At the HSE level, CuAlGeTe4 (I-4) shows a theoretical minimum vertical gap between the valence and conduction bands of 1.33 eV. At the phonons alone in PBEsol, at 300 K level, L12 PaIr$_{3}$ shows an electron MFP at 300 K of 22.1 nm. At the GGA-PBEsol level, ScIn$_{3}$N$_{4}$ (P3m1, trigonal) shows a D$_{calc}$ of 6.142 g cm⁻³, an average nearest-neighbor distance of 2.126 angstrom, a lattice constant a of 3.528 angstrom, a lattice parameter c of 11.17 angstrom and an avg. NN distance at the In site (4 neighbors) of 2.153 angstrom. At the r²SCAN level, In on the Cd site (site 2 of 3) in Cd$_{3}$HgZn$_{2}$S$_{6}$ (Cm, monoclinic) (1 in every 9 substituted) shows a theoretical largest gap near E$_{F}$ of 1.280 eV and a theoretical E$_{gap}$ (HOMO-LUMO) of 0.000 eV. According to r2SCAN, of the electrons alone, at long wavelengths, SrO (P$\bar{6}$m2, hexagonal) has a refr. index of 1.906 and a refractive index anisotropy (Δn) of 0.071. As measured, SrO (Fm-3m) has a refractive index of 1.871 (at 589 nm). According to GGA-PBE, the (001) surface of rutile MgF2 (P42/mnm) (6.2 Å film) has a surface IP of 8.3 eV. At the r2SCAN+rVV10 level, RaBr2 (Pnma) shows a cell volume per atom of 36 Å³ per atom. At the GGA-PBEsol level, c-BP (ε_[111] = +1.2%, uniaxial) shows a polycrystalline longitudinal elastic wave velocity v$_{l}$ of 11.27 km/s, an aggregate shear-wave velocity V$_{S}$ of 7.358 km/s and a Debye temperature derived from elastic moduli of 1059 K. In the lab, unstrained BP (F-43m) shows a Debye temperature of 985 K.